* Pt5Zn (#123): MS1 unit cell volume (Z = 1) 87.05 Å³
* CsKTl2Se4 (I422): hybrid DFT (HSE06) cell volume V 527.4 Å³, number of formula units Z 2, volume per atom 32.96 Å³
* Ir2ZnAl (Pm-3m): MACE-MPA-0 (machine-learned potential) unit cell volume (16 atoms) 219.5 Å³, volume per atom 13.72 Å³
* RbCuC2 (#131): MS1 volume of the unit cell 208.1 Å³, number of formula units Z 2
* CaCuAs (#129): DFT (r2SCAN) cell volume V (Z = 2) 116.0 Å³
* Gd2TiO5 (#62): DFT (r2SCAN) unit cell volume 445.1 Å³, number of atoms in the cell 32, volume per atom 13.91 Å³
* MoAl5 (P6322): MACE-MPA-0 (machine-learned potential) unit cell volume (Z = 2) 182.0 Å³
* La2SnSb (Cmcm): DFT (r2SCAN) volume of the conventional unit cell (Z = 4) 544.3 Å³
* Ti9Te16 (#10): r2SCAN+rVV10 cell volume 660.0 Å³, number of atoms in the cell 25
* ScNbIr6B (#216): DFT (PBE) conventional cell volume (Z = 4) 519.5 Å³, volume per atom 14.43 Å³
* MgTlAlSeTe3 (#1): DFT (PBEsol) cell volume V (7 atoms) 220.5 Å³
* Ho2MnNiO6 double perovskite: PBE+U unit cell volume 221.0 Å³, number of atoms in the cell 20
* Si2(CN2)N2 (#41): r2SCAN+rVV10 unit-cell volume (Z = 4) 366.5 Å³
* ordered Hf0.5Ti0.5O2 (#13): DFT (PBEsol) unit cell volume 151.4 Å³, number of atoms in the cell 12, volume per atom 12.62 Å³
* Ti2Co (I4/mmm): PET-OMat-S (machine-learned potential) unit cell volume (6 atoms) 85.69 Å³, volume per atom 14.28 Å³
* La4IrSn (#15): DFT (r2SCAN) volume of the conventional unit cell 767.8 Å³, number of atoms in the cell 24
* SrGeTeO6 (#149): r2SCAN+rVV10 unit-cell volume (9 atoms) 120.1 Å³, volume per atom 13.35 Å³
* SnSi2 (#44): DFT (r2SCAN) unit cell volume (Z = 4) 296.1 Å³
* ScGaS3 (#156): PET-OMat-S+D3(BJ) (machine-learned potential) cell volume (5 atoms) 104.5 Å³, volume per atom 20.90 Å³
* GaScCl6 (#146): PBE+D3(BJ) unit cell volume (hexagonal axes) 586.3 Å³, number of formula units Z 3
* hexagonal Y2O3 (#164): PET-MAD-S 1.6 (machine-learned potential) cell volume (Z = 1) 67.94 Å³
* CdS (P63mc): PET-MAD-S 1.6 (machine-learned potential) unit cell volume (Z = 4) 202.8 Å³
* Ta2O3F3 (#47): DFT (r2SCAN) cell volume (Z = 1) 123.4 Å³
* Ga6P5As (#156): DFT (PBEsol) unit cell volume 246.0 Å³, number of atoms in the cell 12, volume per atom 20.50 Å³
* Cs6H3Br2Cl (#12): r2SCAN+rVV10 unit cell volume (Z = 2) 913.7 Å³
* ordered AlP0.5Sb0.5 (#156): PET-OMat-S (machine-learned potential) cell volume (4 atoms) 101.1 Å³
* FeThI5Br (#2): r2SCAN+U cell volume 753.3 Å³, number of atoms in the cell 16
* rock-salt RbI (Fm-3m): DFT (r2SCAN) unit cell volume 407.7 Å³, number of atoms in the cell 8, volume per atom 50.96 Å³
* ScFe6Al6 (#71): DFT (r2SCAN) unit cell volume (26 atoms) 356.7 Å³
* CeGdN2 (#166): DFT (r2SCAN) cell volume V (hexagonal axes) 380.9 Å³, number of formula units Z 6, volume per atom 15.87 Å³
* TaNi6In (#187): DFT (PBEsol) cell volume 96.89 Å³, number of formula units Z 1, volume per atom 12.11 Å³
* In2AlGaAsSb3 (#38): DFT (PBEsol) unit-cell volume (16 atoms) 482.6 Å³